Nb2Fe3Sn2 (R3m)
functional: PBEsol
volume of the unit cell (hexagonal axes, 21 atoms): 320.8 Å³

In<sub>3</sub>Al<sub>3</sub>P<sub>5</sub>Bi (Cm, No. 8)
functional: PET-OMat-S (machine-learned potential)
conventional cell volume (Z = 2): 607.9 Å³

TiRuRhIn (F-43m, No. 216)
functional: MS1
cell volume V: 245.4 Å³
number of atoms in the cell: 16
volume per atom: 15.34 Å³

Mg<sub>7</sub>PtGe<sub>2</sub> (P3m1, No. 156)
functional: r²SCAN
unit cell volume: 202.6 Å³
number of formula units Z: 1
volume per atom: 20.26 Å³

alpha-TiNBr
functional: LDA
cell volume V (6 atoms): 101.9 Å³

FeO<sub>4</sub> (I-42m, No. 121)
functional: HSE06+D3
volume of the unit cell (10 atoms): 156.0 Å³

SnGe (Fmmm)
functional: MACE-MPA-0 (machine-learned potential)
volume of the unit cell: 381.8 Å³
number of formula units Z: 8

CsInCl<sub>3</sub> (I4/m, No. 87)
functional: PBEsol
unit cell volume: 3111 Å³
number of atoms in the cell: 100

CsAcSeTe (R3m, No. 160)
functional: r²SCAN
cell volume (hexagonal axes): 512.1 Å³
number of atoms in the cell: 12
volume per atom: 42.68 Å³

TaWMo<sub>4</sub> (Cmmm, No. 65)
functional: r²SCAN
cell volume: 192.1 Å³
number of atoms in the cell: 12
volume per atom: 16.01 Å³

Li<sub>2</sub>HgO<sub>2</sub> (I4/mmm, No. 139)
functional: r²SCAN
cell volume (Z = 2): 139.8 Å³

Sr<sub>3</sub>Al<sub>2</sub>Sn<sub>4</sub> (C2/m, No. 12)
functional: LDA
conventional cell volume (18 atoms): 501.2 Å³